First-principles data

Compound; Space group; Method; Result
Ba6Nb5S17; P1; r2SCAN+rVV10; volume of the unit cell (Z = 1) 687.4 Å³
SrY2Mg; P4mm; r2SCAN; unit cell volume (4 atoms) 140.6 Å³